DFT results

Hf₃CN₂(010) surface [Immm, no. 71]
functional: r2SCAN
remark: on (010), N next to Hf, H to C
energy of NH3's fragments side by side in r2SCAN: -0.60 eV